When HfZr<sub>2</sub>Fe<sub>2</sub>Pd<sub>2</sub>As<sub>4</sub> in Pm is calculated with DFT-r2SCAN, the cell volume V (11 atoms) is 192.5 Å³ and the volume per atom is 17.50 Å³.

We ran PBEsol+D3 on Na2Te in P4/nmm and found that its cell volume V is 170.7 Å³ and its number of formula units Z is 2.

We ran DFT-r2SCAN on Ni15S32 in R-3 and found that its volume of the conventional unit cell (hexagonal axes, Z = 3) is 2188 Å³.

We ran DFT-r2SCAN on La<sub>3</sub>PdAlS<sub>7</sub> in P6<sub>3</sub> and found that its cell volume V is 545.8 Å³, its number of atoms in the cell is 24 and its volume per atom is 22.74 Å³.

When K<sub>4</sub>ZrO<sub>4</sub> in P-1 is calculated with DFT-r2SCAN, the unit-cell volume (Z = 2) is 367.9 Å³.

When BaAl<sub>2</sub>Sn<sub>2</sub>O<sub>8</sub> in P-3 is calculated with SevenNet-l3i5 (machine-learned potential), the conventional cell volume (Z = 1) is 234.4 Å³.

We ran DFT-r2SCAN on CuHfVO<sub>5</sub> in P-3m1 and found that its unit cell volume (16 atoms) is 269.6 Å³.

We ran revTPSS on Mo<sub>2</sub>WB<sub>2</sub> in P4/mbm and found that its unit-cell volume (Z = 2) is 113.7 Å³.

When RhCu3 in Pmm2 is calculated with DFT-r2SCAN, the unit cell volume is 48.78 Å³ and the number of atoms in the cell is 4.

We ran DFT-HSE06 on delafossite LuAgO<sub>2</sub> in R-3m and found that its unit cell volume (hexagonal axes) is 189.8 Å³, its number of atoms in the cell is 12 and its volume per atom is 15.82 Å³.

We ran EAM (force field) on Au<sub>2</sub>Cu in Pnma and found that its unit cell volume (12 atoms) is 178.2 Å³ and its volume per atom is 14.85 Å³.

When RuCo<sub>2</sub>NiSi<sub>8</sub> in C2/m is calculated with DFT-PBE, the conventional cell volume (Z = 2) is 323.8 Å³ and the volume per atom is 13.49 Å³.

When NiAs-type cobalt monoantimonide in P6<sub>3</sub>/mmc is calculated with DFT-r2SCAN, the unit cell volume (Z = 2) is 66.92 Å³ and the volume per atom is 16.73 Å³.

We ran PBE+U on Rb<sub>3</sub>MnF<sub>6</sub> in I4/mmm and found that its cell volume V (20 atoms) is 385.2 Å³.

We ran DFT-PBEsol on W2Ta2C3 in C2/m and found that its cell volume (Z = 2) is 162.3 Å³.

When HfTiNi8 in P4/m is calculated with DFT-r2SCAN, the unit cell volume is 117.9 Å³, the number of formula units Z is 1 and the volume per atom is 11.79 Å³.